Computed values

When Se [C2221, orthorhombic] is calculated with r²SCAN+D3(BJ) (remark: doubtful: it relaxed to a cell whose proportions differ from the given one's by over 8%), the volume of the unit cell is 231.5 Å³ and the number of atoms in the cell is 8.
We ran r²SCAN+U on NiNbSbO6 [P42nm, tetragonal] and found that its volume of the unit cell (Z = 2) is 203.8 Å³.
When Rb2PdVBr6 [P4/mmm, tetragonal] is calculated with r²SCAN, the volume of the unit cell is 292.9 Å³ and the number of atoms in the cell is 10.
When AlTaO4 [P-4m2, tetragonal] is calculated with MACE-MPA-0 (machine-learned potential), the volume of the unit cell (Z = 1) is 61.09 Å³.
We ran mBEEF on SrRu2SiP [I4mm, tetragonal] and found that its volume of the unit cell (10 atoms) is 181.2 Å³.
We ran r²SCAN on Dy4Mg2ZrSiO12 [P-1, triclinic] and found that its volume of the unit cell is 226.4 Å³ and its number of atoms in the cell is 20.
When BAl3P3Sb [Amm2] is calculated with PET-OMat-S (machine-learned potential), the volume of the unit cell (Z = 2) is 325.6 Å³ and the volume per atom is 20.35 Å³.
When alpha-Li2O is calculated with r²SCAN, the volume of the unit cell (Z = 4) is 95.64 Å³.
When ScSbSe2Te [Cm] is calculated with rVV10, the volume of the unit cell (20 atoms) is 570.6 Å³ and the volume per atom is 28.53 Å³.
We ran PET-OMat-S (machine-learned potential) on Ru3Rh [Pm-3m, cubic] and found that its volume of the unit cell (Z = 1) is 55.36 Å³.
We ran r²SCAN+D3(BJ) on GaN [P63/mmc, hexagonal] and found that its volume of the unit cell (Z = 2) is 38.37 Å³ and its volume per atom is 9.591 Å³.
We ran r²SCAN on Sb2O5 [C2/c, monoclinic] and found that its volume of the unit cell (28 atoms) is 322.5 Å³.
When Y4SnN2S [P-6m2, hexagonal] is calculated with r²SCAN, the volume of the unit cell is 154.8 Å³ and the number of formula units Z is 1.
We ran optPBE-vdW on SrCaAu2As2 [Imm2] and found that its volume of the unit cell is 584.8 Å³ and its number of formula units Z is 4.
We ran PET-OMat-S (machine-learned potential) on HfIn [Pm-3m, cubic] and found that its volume of the unit cell is 44.04 Å³ and its number of formula units Z is 1.
When Sr4ScNbO8 [C2/m, monoclinic] is calculated with SevenNet-l3i5 (machine-learned potential), the volume of the unit cell is 425.5 Å³ and the number of atoms in the cell is 28.
We ran r²SCAN on LiSc4AgZn2 [C2/m, monoclinic] and found that its volume of the unit cell (Z = 2) is 310.1 Å³ and its volume per atom is 19.38 Å³.
We ran SevenNet-0 (machine-learned potential) on GeSnO4 [C2, monoclinic] and found that its volume of the unit cell is 464.6 Å³ and its number of formula units Z is 4.
When NbW3S8 [Imm2, orthorhombic] is calculated with rev-vdW-DF2, the volume of the unit cell is 436.7 Å³, the number of formula units Z is 2 and the volume per atom is 18.20 Å³.
We ran GGA-PBEsol on CrBi4Te7 [C2/m, monoclinic] and found that its volume of the unit cell is 764.6 Å³ and its number of atoms in the cell is 24.
We ran GGA-PBEsol on ε-NiIn [P6/mmm, hexagonal] and found that its volume of the unit cell is 100.7 Å³ and its number of atoms in the cell is 6.
When SbPoCl [P63mc] is calculated with HSE06+D3, the volume of the unit cell is 180.4 Å³, the number of formula units Z is 2 and the volume per atom is 30.07 Å³.
We ran r²SCAN on Ca4ZnIn3 [P4/mmm, tetragonal] and found that its volume of the unit cell (Z = 1) is 218.5 Å³ and its volume per atom is 27.31 Å³.
We ran r²SCAN+rVV10 on BiGaTe [Pm, monoclinic] and found that its volume of the unit cell (Z = 2) is 208.6 Å³ and its volume per atom is 34.77 Å³.